Calculated properties

orthorhombic CaSb<sub>3</sub>F<sub>15</sub> in No. 19 by r2SCAN -> ΔE<sub>hull</sub> 0.0 meV atom⁻¹, crystal binding energy relative to isolated atoms 4.00 eV/atom, mass density 3.68 g/cc, DFT+SOC formation energy -2.792 eV/atom
rhombohedral GdBrF<sub>2</sub> in No. 166 by r2SCAN+rVV10 -> ΔE<sub>hull</sub> 0.0 meV atom⁻¹, crystal binding energy relative to isolated atoms 5.59 eV/atom, mass density 6.34 g/cc
NaNpPo2 in R-3m by r2SCAN+rVV10 (remark: Three compounds that might be among its lowest competing phases, Np5Po3 (structure by analogy, space group P6_3/mcm, with 16 atoms in its primitive cell), Np3Po4 (structure by analogy, space group I-43d, with 14 atoms in its primitive cell) and Np2Po3 (structure by analogy, space group I-42d, with 40 atoms in its primitive cell), went uncalculated, so the energy above the hull may be too low) -> ΔE<sub>hull</sub> 0.0 meV atom⁻¹
orthorhombic Ba<sub>2</sub>CeHgSe<sub>5</sub> in No. 36 by r2SCAN+rVV10 -> ΔE<sub>hull</sub> 0.0 meV atom⁻¹, crystal binding energy relative to isolated atoms 4.34 eV/atom, mass density 6.25 g/cc, DFT+SOC formation energy -1.790 eV/atom
monoclinic Cm<sub>5</sub>Nb<sub>2</sub>O<sub>12</sub> in No. 12 by r2SCAN -> ΔE<sub>hull</sub> 1 meV atom⁻¹, crystal binding energy relative to isolated atoms 6.84 eV/atom, mass density 9.69 g/cc, total magnetic moment 0.00 μB per formula unit, DFT+SOC formation energy -3.355 eV/atom
CaAcTcN4 in P2_1/m, monoclinic by r2SCAN -> ΔE<sub>hull</sub> 0.0 meV atom⁻¹, crystal binding energy relative to isolated atoms 5.41 eV/atom, mass density 6.03 g/cc, DFT+SOC formation energy -0.977 eV/atom
trigonal Ni<sub>4</sub>Ta<sub>2</sub>O<sub>9</sub> in No. 165 by r2SCAN+U -> ΔE<sub>hull</sub> 17 meV atom⁻¹, mass density 7.73 g/cc, DFT+SOC formation energy -2.151 eV/atom
orthorhombic ZnMoPoO<sub>6</sub> in No. 18 by r2SCAN+rVV10 -> ΔE<sub>hull</sub> 32 meV atom⁻¹, crystal binding energy relative to isolated atoms 4.73 eV/atom, mass density 6.62 g/cc, DFT+SOC formation energy -1.641 eV/atom